DFT results

crystal & space group & system & functional & remark & result \\
\hline
Nb$_{4}$Si$_{3}$ & C2/c, #15 & - & PET-MAD, harmonic, on a structure that the potential relaxed and DFT didn't & - & edge ratio ν$_{high}$/ν$_{low}$ of the lowest-lying vibrational band gap predicted by an ML potential (1 for a gapless spectrum) 1.13; MLIP zero-point energy E$_{ZPE}$ 45.3 meV per atom; S$_{vib}$ (298 K, MLIP) 173.6 J/(mol K) \\
Zr$_{2}$B & Cmcm, #63 & - & DFT (r2SCAN) & - & energy above hull (E$_{hull}$) 78 meV per atom; cohesive energy 6.31 eV/atom; DOS at the Fermi level 0.69 per eV per atom; γ$_{bare}$ 4.86 mJ/(mol K²); density 6.34 g/cc \\
Sr$_{2}$Pd$_{12}$P$_{7}$ & P$\bar{3}$, #147 & - & DFT (r2SCAN) & - & energy above hull (E$_{hull}$) 24 meV per atom; cohesive energy 4.33 eV/atom; DOS at the Fermi level 0.54 per eV per atom; γ$_{bare}$ 26.7 mJ/(mol K²); density 8.22 g/cc \\
Sr$_{3}$Mg$_{2}$ & P4/mbm, #127 & - & DFT (r2SCAN) & - & energy above hull (E$_{hull}$) 56 meV per atom; cohesive energy 1.77 eV/atom; DOS at the Fermi level 0.98 per eV per atom; γ$_{bare}$ 11.55 mJ/(mol K²); density 2.42 g/cc \\
ZrRhSn & P$\bar{6}$2c, #190 & - & DFT (r2SCAN) & - & energy above hull (E$_{hull}$) 0.0 meV per atom; cohesive energy 5.64 eV/atom; DOS at the Fermi level 0.40 per eV per atom; γ$_{bare}$ 2.85 mJ/(mol K²); density 9.12 g/cc; formation energy per atom including spin-orbit coupling -0.837 eV/atom \\
LuSF & R$\bar{3}$m, #166 & - & DFT (r2SCAN) & - & C$_{V}$,m at 50 K 17.1 J/(mol K); C$_{V}$,m at 100 K 38.4 J/(mol K); C$_{V}$,m at 200 K 59.4 J/(mol K); C$_{V}$,m at 298 K 66.9 J/(mol K); C$_{V}$,m at 600 K 72.6 J/(mol K); C$_{V}$,m at 1000 K 74.1 J/(mol K) \\
Ce$_{2}$Ir$_{4}$GeSi$_{3}$ & P$\bar{4}$m2, #115 & - & DFT (r2SCAN) & - & energy above hull (E$_{hull}$) 0.0 meV per atom; cohesive energy 6.50 eV/atom; DOS at the Fermi level 0.65 per eV per atom; γ$_{bare}$ 15.4 mJ/(mol K²); density 11.57 g/cc; formation energy per atom including spin-orbit coupling -1.056 eV/atom \\
Sc$_{6}$AlSnC$_{2}$ & Fm$\bar{3}$m, #225 & - & DFT (r2SCAN) & - & linear CTE α$_{avg}$ (300 K) 7.618 ×10⁻⁶ K⁻¹; thermodynamic Grüneisen parameter γ$_{th}$ at 300 K 1.258; heat capacity C$_{p}$ at 300 K 217.5 J/(mol K); S(298.15 K) 241.1 J/(mol K) \\
NaLa2TaO6 & P21/c & - & DFT (r2SCAN) & - & C$_{V}$,m at 50 K 42 J/(mol K); C$_{V}$,m at 100 K 97 J/(mol K); C$_{V}$,m at 200 K 169 J/(mol K); C$_{V}$,m at 298 K 203 J/(mol K); C$_{V}$,m at 600 K 236 J/(mol K); C$_{V}$,m at 1000 K 244 J/(mol K) \\
BaIr$_{2}$O$_{6}$ & R3, #146 & - & DFT (r2SCAN) & - & phonon entropy at 50 K 18.9 J/(mol K); phonon entropy at 100 K 54.9 J/(mol K); phonon entropy at 200 K 126.0 J/(mol K); phonon entropy at 298 K 188.1 J/(mol K); phonon entropy at 600 K 322.2 J/(mol K); phonon entropy at 1000 K 432.0 J/(mol K) \\
PtSeS & P21/m & - & r2SCAN+rVV10 & - & C$_{V}$,m at 50 K 15.3 J/(mol K); C$_{V}$,m at 100 K 38.7 J/(mol K); C$_{V}$,m at 200 K 61.2 J/(mol K); C$_{V}$,m at 298 K 68.1 J/(mol K); C$_{V}$,m at 600 K 72.9 J/(mol K); C$_{V}$,m at 1000 K 74.1 J/(mol K) \\
CuPN2 & I-42d & element: Cu & r2SCAN, harmonic, at constant volume & - & r2SCAN harmonic phonon heat capacity at 298 K 63.6 J/(mol K) \\
MnRuAs & Pnma, #62 & - & DFT (r2SCAN) & - & energy above hull (E$_{hull}$) 23 meV per atom; cohesive energy 4.50 eV/atom; DOS at the Fermi level 0.12 per eV per atom; γ$_{bare}$ 0.84 mJ/(mol K²); density 8.52 g/cc \\
CoCuSn$_{4}$ & P4/mmm, #123 & - & PBEsol+DMFT & - & Sommerfeld coefficient 7.356 mJ/(mol K²) \\
Sc$_{5}$Co$_{2}$Te & I4/mcm, #140 & - & DFT (r2SCAN) & - & energy above hull (E$_{hull}$) 52 meV per atom; cohesive energy 4.43 eV/atom; DOS at the Fermi level 0.67 per eV per atom; γ$_{bare}$ 12.72 mJ/(mol K²); density 4.90 g/cc; formation energy per atom including spin-orbit coupling -0.445 eV/atom \\
Pd3Sn with Au on 7 of 15 Pd sites and Sb on 1 of 5 Sn sites & - & - & DFT (r2SCAN) & it fails the test of stability & relative formation volume -8.55 %; formation energy -0.2706 eV/atom; formation energy relative to competing phases 0.0907 eV/atom \\